Computed values

[r2SCAN+rVV10] melt-quenched amorphous Ti16.7Si8La4.3Nb4.3O66.7 (remark: a learned potential made the glass): phonon contribution to the entropy at 300 K = 2.12 k_B per atom, zero-point energy = 79.1 meV/atom
[r2SCAN+rVV10] melt-quenched amorphous Zr0.65Ti0.22Bi0.13O1.935 (remark: a learned potential made the glass): phonon contribution to the entropy at 300 K = 2.35 k_B per atom, zero-point energy = 67.3 meV/atom
[r2SCAN+rVV10] amorphous Zr82Sc18 oxide (remark: a learned potential made the glass): phonon contribution to the entropy at 300 K = 2.23 k_B per atom, zero-point energy = 68.2 meV/atom
[r2SCAN+rVV10] amorphous silicon aluminum phosphorus oxide (Al/(Si+Al+P) = 0.1, P/(Si+Al+P) = 0.08) (remark: a learned potential made the glass): phonon contribution to the entropy at 300 K = 1.68 k_B per atom, zero-point energy = 104 meV/atom